Simulation summary

compound	theory	result
cubic Ir$_2$P(100) on top of cubic TbN(100)	r2SCAN+rVV10	closest atomic contact across the interface 2.19 Å; dipole-induced potential shift at the interface 2.09 eV
Fm-3m Ni(111) on Pnnm RuP2(010)	r2SCAN+rVV10	closest atomic contact across the interface 2.05 Å; dipole-induced potential shift at the interface -0.39 eV
Fm-3m TiN(100) on Cmcm BaZnOS(010)	r2SCAN+rVV10	closest atomic contact across the interface 2.66 Å; dipole-induced potential shift at the interface -0.30 eV
P-43m Cu3VSe4(100) on Amm2 BaTiO3(100)	r2SCAN+rVV10	closest atomic contact across the interface 1.82 Å
orthorhombic PbCl$_2$(100) on top of cubic Si(111), coincidence cell 3	r2SCAN+rVV10	closest atomic contact across the interface 2.14 Å
monoclinic TiS$_3$(001) on top of cubic Si(111)	r2SCAN+rVV10	closest atomic contact across the interface 2.21 Å
tetragonal CoPt(101) on top of tetragonal NbBO$_4$(110)	r2SCAN+rVV10	closest atomic contact across the interface 1.94 Å
cubic YZn(110) on top of cubic BeS(110)	r2SCAN+rVV10	closest atomic contact across the interface 2.70 Å; dipole-induced potential shift at the interface -0.454 eV
Im-3m Nb(100) on Pmn21 Cu3PSe4(110)	r2SCAN+rVV10	closest atomic contact across the interface 2.45 Å; dipole-induced potential shift at the interface -1.10 eV
orthorhombic TiSi(001) on top of hexagonal Sr$_3$GaN$_3$(0001)	r2SCAN+rVV10	closest atomic contact across the interface 1.91 Å; dipole-induced potential shift at the interface 1.82 eV
cubic MgAl$_2$O$_4$(100) on top of cubic Ge(100), coincidence cell 2	r2SCAN+rVV10	closest atomic contact across the interface 1.92 Å
trigonal PtSe$_2$(0001) on top of tetragonal NbP(001), coincidence cell 3	r2SCAN+rVV10	closest atomic contact across the interface 2.64 Å
trigonal Sb$_2$Te(0001) on top of monoclinic Bi$_2$Se$_3$O$_{10}$(110)	r2SCAN+rVV10	closest atomic contact across the interface 2.86 Å; dipole-induced potential shift at the interface -0.42 eV
cubic Co$_2$FeAl(111) on top of hexagonal CdBr$_2$(0001) [4H polytype]	r2SCAN+rVV10	closest atomic contact across the interface 2.46 Å; dipole-induced potential shift at the interface 0.0168 eV
HfO$_2$(210) (Pca2$_1$) on top of trigonal GeO$_2$(10$\bar{1}$0)	r2SCAN+rVV10	closest atomic contact across the interface 1.76 Å; dipole-induced potential shift at the interface -2.77 eV
cubic VTc(100) on top of cubic PbSe(100)	r2SCAN+rVV10	closest atomic contact across the interface 2.64 Å
trigonal SiO$_2$(10$\bar{1}$0) on top of tetragonal SeO$_2$(100)	r2SCAN+rVV10	closest atomic contact across the interface 1.64 Å
SiO$_2$(101) (I$\bar{4}$2d) on top of hexagonal MoSe$_2$(0001)	r2SCAN+rVV10	closest atomic contact across the interface 2.38 Å
orthorhombic Cu$_2$SnTe$_3$(010) on top of cubic Dy$_2$O$_3$(110)	r2SCAN+rVV10	closest atomic contact across the interface 1.92 Å; dipole-induced potential shift at the interface 1.32 eV
cubic ScAl$_3$(110) on top of cubic Ca$_2$Nb$_2$O$_7$(110)	r2SCAN+rVV10	closest atomic contact across the interface 1.75 Å; dipole-induced potential shift at the interface 0.17 eV
hexagonal Mg(10$\bar{1}$0) on top of trigonal Mg$_3$Nb$_6$O$_{11}$(0001)	r2SCAN+rVV10	closest atomic contact across the interface 2.02 Å; dipole-induced potential shift at the interface 0.968 eV
cubic Al(100) on top of cubic BeSe(110)	r2SCAN+rVV10	closest atomic contact across the interface 2.46 Å; dipole-induced potential shift at the interface -0.0722 eV
cubic Au(110) on top of cubic SiGe(110)	r2SCAN+rVV10	closest atomic contact across the interface 2.36 Å; dipole-induced potential shift at the interface 0.0686 eV
monoclinic MoO$_2$(10$\bar{1}$) on top of cubic CuCl(110)	r2SCAN+rVV10	closest atomic contact across the interface 1.89 Å; dipole-induced potential shift at the interface 1.23 eV